DFT (LDA) run on Pb4S3Se (Pmmm) finished: cell volume = 205.6 Å³, number of formula units Z = 1, volume per atom = 25.70 Å³
DFT (PBEsol) run on tetragonal NiGa3 (P42/mnm) finished: cell volume (Z = 4) = 250.7 Å³
GFN1-xTB (tight binding) run on monoclinic TaSi3C4 (Cm) finished: cell volume (Z = 2) = 180.3 Å³, volume per atom = 11.27 Å³
DFT (r2SCAN) run on cubic Li2SrPb (Fm-3m) finished: cell volume (Z = 4) = 380.2 Å³
optB88-vdW run on tetragonal PdPt5Sn2 (I4/mmm) finished: cell volume (Z = 2) = 267.9 Å³
DFT (r2SCAN) run on SrLaAlO4 (C2/m) finished: cell volume (28 atoms) = 356.4 Å³, volume per atom = 12.73 Å³
hybrid DFT (HSE06) run on sarcopside Fe3(PO4)2 finished: cell volume = 304.2 Å³, number of formula units Z = 2
PET-OMat-S (machine-learned potential) run on orthorhombic CdZnSiTe4 (Ama2) finished: cell volume (Z = 4) = 943.5 Å³
DFT (PBE) run on Zr3Pb (Pm-3n) finished: cell volume = 184.4 Å³, number of formula units Z = 2
DFT (r2SCAN) run on Zr4TaC3N2 (R-3m) finished: cell volume (hexagonal axes, Z = 3) = 367.9 Å³
GAM run on tetragonal Hf3GeO8 (I-42m) finished: cell volume (Z = 2) = 266.7 Å³, volume per atom = 11.11 Å³
r2SCAN+rVV10 run on inverse spinel MgFe2O4 (Imma) finished: cell volume (Z = 4) = 288.4 Å³, volume per atom = 10.30 Å³
r2SCAN+rVV10 run on KMg4As3 (P4/mmm) finished: cell volume (8 atoms) = 200.3 Å³
PBE+D3(BJ) run on trigonal W2S3Se (P-3m1) finished: cell volume = 215.8 Å³, number of atoms in the cell = 12
DFT (r2SCAN) run on orthorhombic CdAlSbTe (Pmm2) finished: cell volume = 385.1 Å³, number of atoms in the cell = 12
DFT (PBEsol) run on tetragonal LaAgAl6 (P4/mmm) finished: cell volume = 160.0 Å³, number of formula units Z = 1